DFT results

Calculations on PdPbS4 (C2/m) with DFT-LDA yield a cell volume V of 236.3 Å³ and a number of atoms in the cell of 12.
With r2SCAN meta-GGA, we obtain for Cd3SiO5 (P4/nmm) a conventional cell volume (18 atoms) of 232.9 Å³.
With r²SCAN+D3(BJ), we obtain for S$_{6}$Sn$_{2}$Zr (P$\bar{3}$m1) a volume of the conventional unit cell (9 atoms) of 205.6 Å³.
With MACE-MPA-0 (machine-learned potential), we obtain for GeNi$_{3}$Si$_{2}$Ti$_{3}$ (P$\bar{6}$) a unit cell volume of 121.1 Å³, a number of formula units Z of 1 and a volume per atom of 13.45 Å³.
Calculations on NiO$_{6}$Rb$_{2}$Te (P$\bar{3}$m1) with B3LYP yield a unit cell volume (10 atoms) of 175.8 Å³.
Calculations on TiMoCu2 (Imm2) with DFT (PBEsol) yield a volume of the unit cell of 108.1 Å³ and a number of atoms in the cell of 8.
Calculations on tetragonal lanthanum carbide with DFT-LDA yield a unit cell volume (Z = 2) of 96.72 Å³ and a volume per atom of 16.12 Å³.
Calculations on BeCuP (F$\bar{4}$3m) with HSEsol yield a volume of the unit cell of 149.5 Å³ and a number of atoms in the cell of 12.
With r2SCAN meta-GGA, we obtain for As$_{3}$BiPt$_{4}$Sr$_{2}$ (P$\bar{4}$m2) a cell volume V of 213.5 Å³, a number of formula units Z of 1 and a volume per atom of 21.35 Å³.
Calculations on Al$_{10}$TaW (P312) with DFT (PBE) yield a cell volume of 190.5 Å³ and a number of atoms in the cell of 12.
With r2SCAN meta-GGA, we obtain for W4B3 (C2/m) a cell volume V of 161.0 Å³ and a number of formula units Z of 2.
With r²SCAN+D3(BJ)-ATM, we obtain for AsGa$_{4}$Sb$_{3}$ (Cm) a unit cell volume of 430.8 Å³, a number of formula units Z of 2 and a volume per atom of 26.93 Å³.
With DFT (PBEsol), we obtain for ZrVN (P3m1) a unit cell volume of 39.09 Å³, a number of atoms in the cell of 3 and a volume per atom of 13.03 Å³.
Calculations on Cu$_{7}$O$_{8}$ (R$\bar{3}$m) with r2SCAN meta-GGA yield a unit-cell volume (hexagonal axes, Z = 3) of 546.8 Å³ and a volume per atom of 12.15 Å³.
With r2SCAN meta-GGA, we obtain for BrCl$_{5}$Cs$_{2}$Li$_{4}$ (I$\bar{4}$2m) a unit-cell volume of 626.7 Å³, a number of formula units Z of 2 and a volume per atom of 26.11 Å³.
With r²SCAN+rVV10, we obtain for Be$_{2}$EuGe$_{2}$Li$_{3}$ (R$\bar{3}$m) a cell volume (hexagonal axes, 24 atoms) of 392.2 Å³.
Calculations on S$_{4}$Se$_{2}$Sn$_{3}$Te$_{2}$Ti (C2/m) with PET-OMAD-S (machine-learned potential) yield a volume of the unit cell (24 atoms) of 602.9 Å³.
With SevenNet-0 (machine-learned potential), we obtain for BeIn$_{2}$N$_{4}$Si (I$\bar{4}$2m) a volume of the unit cell of 192.5 Å³ and a number of atoms in the cell of 16.
With DFT (PBE), we obtain for Mg$_{3}$SSe$_{2}$ (P$\bar{6}$m2) a cell volume V (Z = 2) of 241.6 Å³.
Calculations on Cu$_{5}$LiP$_{2}$ (Immm) with r2SCAN meta-GGA yield a unit cell volume of 214.4 Å³ and a number of atoms in the cell of 16.
Calculations on cubic zirconium(III) nitride with vdW-DF2 yield a unit cell volume (8 atoms) of 103.5 Å³.
With r²SCAN+rVV10, we obtain for O$_{4}$PtSn (I4$_{1}$md) a volume of the unit cell (24 atoms) of 273.6 Å³.
With r2SCAN meta-GGA, we obtain for Pd$_{5}$Zn (C2/m) a cell volume (Z = 2) of 175.8 Å³.
With LAK, we obtain for Mg$_{2}$Na$_{2}$O$_{7}$Si$_{2}$ (P$\bar{3}$1m) a unit cell volume (Z = 1) of 138.9 Å³.